Calculated properties

DFT (r2SCAN) gives monoclinic Li$_2$SO$_4$ (evaluated at temperature T = 300 K) a median free path (heat carriers) of 36 nm, a median speed (heat carriers) of 2.9 km/s and a median lifetime (heat carriers) of 11 ps.